compound & space group & theory & result \\
\hline
CoFe & No. 166 & PBEsol & unit cell volume (hexagonal axes, 6 atoms) 64.64 Å³ \\
Ge3Sn3N8 & No. 174 & PET-OMat-S (machine-learned potential) & unit cell volume (14 atoms) 205.2 Å³ \\
MgCd4Se5 & No. 82 & r2SCAN & volume of the conventional unit cell 565.9 Å³; number of formula units Z 2 \\
K2AgGaF6 & No. 225 & PBEsol & unit cell volume 616.1 Å³; number of atoms in the cell 40 \\
HfRhCoAl & No. 99 & r2SCAN & unit cell volume (Z = 1) 57.71 Å³; volume per atom 14.43 Å³ \\
Cs4IrH6 & No. 167 & r2SCAN+rVV10 & conventional cell volume (hexagonal axes) 1814 Å³; number of formula units Z 6 \\
NbOBrI & No. 5 & MACE-MPA-0+D3(BJ) (machine-learned potential) & volume of the unit cell 418.4 Å³; number of atoms in the cell 16; volume per atom 26.15 Å³ \\
TiSn2S6 & No. 164 & PBE+rVV10L & cell volume V 200.5 Å³; number of atoms in the cell 9 \\
BaPtZn & No. 187 & r2SCAN+SOC & volume of the unit cell (Z = 1) 78.17 Å³; volume per atom 26.06 Å³ \\
Ti4SnN3 & No. 194 & r2SCAN & conventional cell volume 189.0 Å³; number of formula units Z 2 \\
AlInSi2S6 & No. 149 & MACE-MPA-0+D3(BJ) (machine-learned potential) & conventional cell volume 203.7 Å³; number of atoms in the cell 10 \\
Cu2PbSe2Te & No. 44 & PBEsol & unit cell volume (12 atoms) 303.6 Å³; volume per atom 25.30 Å³ \\